DFT results

At the PBE0 level, InBiSe2 (R3m, rhombohedral) shows a cell volume (hexagonal axes) of 364.1 Å³ and a number of atoms in the cell of 12.
According to DFT-PBEsol, Pb4SnS5 (R-3m) has a unit cell volume (hexagonal axes) of 758.5 Å³ and a number of atoms in the cell of 30.
At the PET-OMAD-S (machine-learned potential) level, ZrTiSi2 (Pmmn, orthorhombic) shows a cell volume V of 129.8 Å³ and a number of formula units Z of 2.
At the DFT (LDA) level, fluorite HfH2 (Fm-3m) shows a unit cell volume (12 atoms) of 100.3 Å³.
At the DFT (r2SCAN) level, Li14Rh3Be2H11 (I4mm) shows a cell volume V (60 atoms) of 562.2 Å³.
At the rVV10 level, HfGeSi2O8 (Pmm2, orthorhombic) shows a volume of the unit cell of 129.2 Å³ and a number of atoms in the cell of 12.
At the DFT-PBEsol level, Tl2AsBi (I-42d, tetragonal) shows a unit cell volume of 559.1 Å³ and a number of formula units Z of 4.
According to MACE-MPA-0 (machine-learned potential), Sn4SeTe3 (R-3m, rhombohedral) has a unit-cell volume (hexagonal axes) of 752.4 Å³ and a number of atoms in the cell of 24.
At the PET-OMat-S (machine-learned potential) level, Pt2Pd3RuSi3 (Pm, monoclinic) shows a unit cell volume (9 atoms) of 131.7 Å³.
At the PET-OMAD-S (machine-learned potential) level, InAl2N2Sb (I-4m2, tetragonal) shows a unit cell volume of 203.4 Å³ and a number of formula units Z of 2.
According to MACE-MPA-0 (machine-learned potential), Ga2In2AsSb3 (R3m) has a unit cell volume (hexagonal axes) of 757.8 Å³ and a number of atoms in the cell of 24.
At the PBEsol+U level, wurtzite mercury sulfide (P63mc, hexagonal) shows a conventional cell volume (4 atoms) of 102.1 Å³ and a volume per atom of 25.52 Å³.
According to DFT (r2SCAN), Ir4Au2B3 (Amm2, orthorhombic) has a volume of the conventional unit cell (Z = 2) of 226.6 Å³.
At the DFT (LDA) level, B2PAs (I-42d, tetragonal) shows a conventional cell volume (16 atoms) of 196.9 Å³.
At the PET-MAD-S 1.6 (machine-learned potential) level, half-Heusler lithium zinc arsenide shows a volume of the conventional unit cell of 205.7 Å³ and a number of formula units Z of 4.
According to MACE-MPA-0 (machine-learned potential), Y8C2BiSb3 (Amm2) has a volume of the unit cell of 724.7 Å³, a number of formula units Z of 2 and a volume per atom of 25.88 Å³.